First-principles data

Q: What does r²SCAN+rVV10 give for Ba4GeSI2 in P2/m?
A: The number of electrons in occupied 5p states per Ba atom is 6.0, the occupied Ba 5p band centre relative to EF is -14.18 eV, the number of electrons in occupied 4s states per Ge atom is 1.7, the occupied Ge 4s band centre relative to EF is -6.80 eV, the number of electrons in occupied 4p states per Ge atom is 4.5 and the occupied Ge 4p band centre relative to EF is -0.57 eV.

Q: What does r²SCAN give for Cu4ZnAl5 in P-3m1?
A: The modulus of rigidity is 65 GPa and the Young's modulus is 164 GPa.

Q: What does HSE06 give for NbTa4Mo in C2/m?
A: The mean density of states in a window of roughly ±0.2 eV centred on EF is 0.819 states/eV per atom.

Q: What does r²SCAN give for amorphous Al2O3 with a largely disordered CaRu metal gate, interfacial oxygen 7 nm⁻² (remark: a learned potential made the glass)?
A: The Φm of the separated electrode is 2.808 eV.

Q: What does r²SCAN+rVV10 give for MnPd2Te3 in P21/m?
A: The magnetic moment per atom is 0.0 μB/atom.

Q: What does r²SCAN+rVV10 give for ZnAl2O4(111) on a hexagonal MoS2(0001) substrate?
A: The minimum distance across the interface d_min is 2.27 Å.

Q: What does r²SCAN give for RhNiP(100) in P4/nmm (d_slab = 8.7 Å)?
A: The E_vac − EF is 5.0 eV.

Task: estimate the r²SCAN result for Mg2Ir5Si3 in Cmc21.
Answer: formation energy per atom -0.6 eV/atom

Task: estimate the r²SCAN result for NaNdS2 in R-3m (remark: 4f levels left out).
Answer: distance to the convex hull 0.0 meV atom⁻¹ and D_calc 3.93 g/cm³

Q: What does r²SCAN give for La3Ni3Al in Cmcm?
A: The K0 is 64 GPa.

Q: What does r²SCAN+rVV10 with dielectric-dependent hybrid r²SCAN band edges give for InP(110)/AlInAs2(100) [zincblende (110)] (remark: not checked against measurements)?
A: The ΔEv (InP relative to AlInAs2) is -0.24 eV and the ΔEc (InP relative to AlInAs2) is -0.30 eV.

Task: estimate the r²SCAN+rVV10 with HSE06 band edges result for the Cl_O defect in C9H6CrO3 in P21/m (crystallographic site 4f, (x, y, z) = (0.43, 0.06, 0.28)).
Answer: unpaired-electron count n_unp at a net charge of +1 0.00, unpaired-electron count n_unp at a net charge of 0 1 and unpaired-electron count n_unp at a net charge of -1 0.00

Q: What does r²SCAN+rVV10 with HSE06 band edges give for cubic CdS(110)/PbSe(100)?
A: The ΔEv (CdS relative to PbSe) is -1.44 eV.

Task: estimate the r²SCAN result for Li3Sc2AlS6 in C2/m.
Answer: distance to the convex hull 44 meV atom⁻¹, cohesive energy Ec 4.64 eV/atom and D_calc 2.64 g/cm³

Task: estimate the LDA result for La2Ir4GaSi3 in P-4m2.
Answer: cell volume per atom 17 Å³/atom

Task: estimate the a learned potential, on a structure that the potential relaxed and DFT didn't result for HfTa15AsS3 in P4mm.
Answer: MLIP-relaxed volume (no DFT relaxation) 17.71 Å³/atom, ΔEf with both energy and relaxation from an ML potential instead of DFT -0.423 eV/atom and ML-potential decomposition energy (negative if stable, structure relaxed by the potential and not by DFT) 78 meV atom⁻¹